MnNi2PtN [P4/mmm, No. 123] | r2SCAN meta-GGA | shear modulus 88.5 GPa | elastic modulus 233 GPa | Poisson's ratio σ 0.31 | calculated density 11.2 g/cm³ | bulk modulus of elasticity 209 GPa | universal elastic anisotropy index 0.14
HfS2(0001) [P-3m1] with an InSe(0001) [R3m] overlayer | r2SCAN+rVV10 | work of separation per unit area 0.217 J m-2 | shortest film–substrate distance 3.50 Å | interface dipole -0.00691 eV
RbSr2NbO5 [Immm, No. 71] | r2SCAN shifted to the HSE06 gap | threshold energy for direct absorption of 1 per micrometer 4.86 eV | computed onset–gap separation (E_onset − E_gap) 0.53 eV | threshold energy for direct absorption of 10 per micrometer 5.15 eV | 589 nm absorption coefficient due to k-conserving transitions 0.00 per μm | ideal solar conversion efficiency of a 0.5 micron thick PV cell without phonon-assisted absorption 0.0 %
P42/mnm CrO2(100) on P42/mnm TiO2(100) | r2SCAN+rVV10 with HSE06 band edges (remark: this method failed a lab check: a barrier's change between two metals on one substrate) | Φ_Bn 2.26 eV | Φ_Bp 1.11 eV
Lu2SeS2 [Immm, No. 71] | HSE06+D3 | computed smallest valence-to-conduction band separation at the same k-point 3.16 eV | calculated density 6.62 g/cm³ | ΔE vs. competing phases 31 meV atom⁻¹
Rb2MgCrF6 [I4/mmm, No. 139] | r2SCAN+U | net magnetization 0.40 μB per atom
KSr2PuBr8 [P2/m, No. 10] | r2SCAN+rVV10 | local magnetic moment on Pu 4.80 μ_B
Ba2CoIrGa6 [R-3m] | r2SCAN meta-GGA | mean Bader atomic volume of barium 26.6 Å^3 | mean Bader atomic volume of cobalt 16.1 Å^3 | mean Bader atomic volume of iridium 25.2 Å^3 | mean Bader atomic volume of gallium 19.9 Å^3
MoCu3 [Pm-3m, No. 221] | GGA-PBEsol (remark: not the ground state) | net magnetization 0.35 μB per atom
Rh9Ir2Cu [P4/mmm, No. 123] | r2SCAN meta-GGA | occupation n_4d per Rh atom 8.2 | DOS-weighted average of E − E_F over occupied Rh 4d states -3.12 eV | occupation n_5d per Ir atom 7.8 | DOS-weighted average of E − E_F over occupied Ir 5d states -3.72 eV | occupation n_3d per Cu atom 9.7 | DOS-weighted average of E − E_F over occupied Cu 3d states -2.72 eV
Fe3Pt5Al [C2] | r2SCAN meta-GGA | highest magnetic moment on any atom 3.26 μ_B | spontaneous magnetization 0.96 T | Fermi-level spin polarization magnitude 18 % | energy advantage of parallel spin alignment over the best alternative arrangement 71 meV per magnetic atom
Ho2CuB4O10 [P2_1/c, No. 14], 300 K | r2SCAN meta-GGA | phonon frequency below which 50% of the heat is carried for a grain size of 100 nm 86 cm^-1 | phonon frequency below which 90% of the heat is carried for a grain size of 100 nm 460 cm^-1